Simulation summary

monoclinic Ba3Au4In7 (C2/m) by r2SCAN meta-GGA => Fermi-level density of states g(E_F) in the presence of SOC 0.55 per eV per atom